Within r2SCAN with spin–orbit coupling, electron carriers in NiAs-type magnesium selenide is found to have a maximum power factor per unit relaxation time (PF/τ) for Seebeck magnitudes ≥ 100 μV/K at room temperature of 5.6 ×10¹⁰ W/(m K² s) and a maximum power factor per unit relaxation time (PF/τ) for Seebeck magnitudes ≥ 100 μV/K at 600 K of 51 ×10¹⁰ W/(m K² s).

Te55Sb34In11 glass was studied in r2SCAN+rVV10 (remark: a learned potential made the glass), where its harmonic cV at 500 K equals 0.199 J/(g K) and its harmonic cV at 600 K equals 0.200 J/(g K).

MgAg2SnS4 in P-42m, No. 111 was studied in LDA, where its volume equals 22.9 Å^3/atom.

Ti2CoPt in P4/mmm was studied in r2SCAN, where its ε2^inter(3 eV) equals 18 and its ε2^inter(5 eV) equals 11.